First-principles data

compound; space group; case; functional; remark; result
cubic BaSrCaFeO6; F-43m, no. 216; -; hybrid DFT (HSE06); -; calculated band gap 0.00 eV
CsCdAsSe3; P21/c; As vacancy; r2SCAN+rVV10 with HSE06 band edges; further charges may be stable; "(−1/+1) CTL above the VBM 1.07 eV; (−1/+1) CTL below the CBM 1.76 eV; (−3/−1) CTL above the VBM 2.26 eV; (−3/−1) CTL below the CBM 0.57 eV"
hexagonal SrMg6Ag4; P-6m2, no. 187; -; DFT (r2SCAN); -; "spectral width of the hyperbolic regime 0.00 eV; average interband ε₂ between 800 and 2500 nm 44"
orthorhombic Ba2MnInTe5; Cmc21, no. 36; -; r2SCAN+rVV10; -; g(EF) 0.26 per eV per atom
cubic NbCo2Cu; Fm-3m, no. 225; (001) biaxial strain, ε = -1.5%; hybrid DFT (HSE06); -; calculated band gap 0.00 eV
trigonal CsAgSiF6; P312, no. 149; -; hybrid DFT (HSE06); -; "calculated minimum vertical gap between the valence and conduction bands 5.45 eV; calculated band gap with SOC 5.31 eV; calculated direct band gap with SOC 5.31 eV"
In2Ga3P2As3; Imm2; +2% biaxial strain in the (001) plane; DFT (PBEsol); -; lowest zone-centre optic mode frequency (negative when imaginary) 49.22 cm^-1
trigonal ordered Sr0.5Ca0.5O; P-3m1, no. 164; -; rigid-ion Morse (force field); -; incompressibility 91 GPa
monoclinic C9H3Cl2NO2S; C2/c, no. 15; 3 GPa; HSE06+D3; doubtful; directional harmonic mean hole mass ⟨1/mh*⟩⁻¹ 3.990 m_0
tetragonal Ca5Cu2Ag; I4/mcm, no. 140; -; DFT (r2SCAN); -; number of interstitial electrons per formula unit 0.03
monoclinic AgAlGaS3Br; Pm, no. 6; 2/2 superlattice; hybrid DFT (HSE06); -; directional harmonic mean hole mass ⟨1/mh*⟩⁻¹ 0.949 m_0
tetragonal AuCu; I41/amd, no. 141; -; DFT (PBEsol); -; lowest zone-centre optic mode frequency (negative when imaginary) 104.2 cm^-1
cubic ordered In0.75Al0.25P; P-43m, no. 215; -; DFT (r2SCAN); -; "1D RMS atomic displacement (Al, 0 K) 5.2 pm; 1D RMS atomic displacement (Al, 300 K) 9.0 pm; 1D RMS atomic displacement (P, 0 K) 4.9 pm; 1D RMS atomic displacement (P, 300 K) 8.7 pm; 1D RMS atomic displacement (In, 0 K) 4.0 pm; 1D RMS atomic displacement (In, 300 K) 9.3 pm"
tetragonal HfTiPd4Zn2; P4/mmm, no. 123; -; DFT (r2SCAN); -; "elastic constant C11 231 GPa; elastic constant C12 106 GPa; elastic constant C13 159 GPa; elastic constant C33 182 GPa; elastic constant C44 67.8 GPa; elastic constant C66 15.4 GPa"
MgPd(110) [Pm-3m] deposited on GeO2(110) [P42/mnm]; -; -; r2SCAN+rVV10 with HSE06 band edges; this method failed a lab check: a barrier's change between two metals on one substrate; "n-type barrier height 0.112 eV; p-type barrier height 3.64 eV"
monoclinic Tl2Ag2HgF6; C2/m, no. 12; -; DFT (r2SCAN); -; "conduction-band density-of-states effective mass 1.0 m_0; electron effective density of states (Nc) at 300 K 2.6e+19 per cm³; gap to the next-higher conduction band 1.14 eV; effective hole mass 2.0 m_0; mh* (DOS) 4.8 m_0; effective valence band density of states (300 K) 2.6e+20 per cm³"
epitaxial BaO/Si(001) heterojunction, with 0 added O atoms; -; -; r2SCAN with HSE06 band edges; this method failed its lab check; "VBO (barrier for holes from Si into BaO) 2.10 eV; internal photoemission barrier 1.05 eV"
cubic titanium orthosilicate (TiSiO4); F-43m, no. 216; Co_Ti center; r2SCAN with HSE06 band edges; -; "no. of unpaired e⁻ (charge 0) 5; no. of unpaired e⁻ (charge -1) 4; no. of unpaired e⁻ (charge -2) 3"
rhombohedral RbBiSeTe; R3m, no. 160; -; r2SCAN+rVV10; doubtful; directional harmonic mean hole mass ⟨1/mh*⟩⁻¹ 1.309 m_0
orthorhombic TlCdHfF7; Cmcm, no. 63; -; DFT (r2SCAN); -; Eg (r2SCAN, no SOC) 5.59 eV
Mg5Cu; -; (10-10)-oriented film, thickness ≈ 9 Å, indexed as {11-20} in the underlying hexagonal cell; optB88-vdW; -; workfunction 2.93 eV
monoclinic Ba2LaNbO6; C2/m, no. 12; +2% [010] uniaxial strain, lateral dimensions fixed; vdW-DF-C09; -; calculated band gap 2.99 eV
tetragonal BaSrLa2Al4O12; I4/mmm, no. 139; -; TM; doubtful: it includes the strain energy of another functional's geometry; formation energy from the elements -3.12 eV per atom
tetragonal Rh2TaIn; I4/mmm, no. 139; -; DFT (r2SCAN); -; formation energy from the elements -0.54 eV per atom
cubic indium monotelluride (InTe); Fm-3m, no. 225; Te(3d5/2) photoemission peak; hybrid DFT (HSE06); -; core-electron binding energy (CEBE) measured from the Fermi level 569.76 eV
tetragonal Hf3Cu2; I4/mmm, no. 139; -; DFT (r2SCAN); -; "DOS at EF with SOC 0.66 per eV per atom; cohesive energy including spin-orbit coupling 5.26 eV per atom"
orthorhombic Hg2CdTe2S; Imm2, no. 44; -; hybrid DFT (HSE06); -; calculated band gap 0.43 eV
BaGeS2; Pmc21; -; hybrid DFT (HSE06); -; "calculated minimum vertical gap between the valence and conduction bands 1.65 eV; calculated band gap with SOC 1.54 eV"
Ag2ZnGeTe4; I-42m; -; r2SCAN+rVV10; -; incompressibility 48 GPa
V3O5; P-1; -; r2SCAN+U; -; "elastic constant C44 88.6 GPa; elastic constant C55 92.9 GPa; elastic constant C66 94.4 GPa; elastic constant C14 5.7 GPa; elastic constant C15 2.1 GPa; elastic constant C16 1.0 GPa"
monoclinic Cs2TiBr4Cl2; C2/m, no. 12; -; r2SCAN+rVV10; -; "energy above the convex hull 23 meV atom⁻¹; atomization energy per atom 3.57 eV per atom; mass per unit volume 4.12 g/cm^3"
K2AgPuCl8; P-1; -; r2SCAN+U; -; "Vzz(K) 1.30 ×10²¹ V/m²; EFG asymmetry parameter η at the K site 0.38; size of the K NMR quadrupolar coupling CQ 1.89 MHz; position of the highest-frequency peak in the potassium NQR spectrum 0.967 MHz; Vzz(Ag) -5.21 ×10²¹ V/m²; EFG asymmetry parameter η at the Ag site 0.53"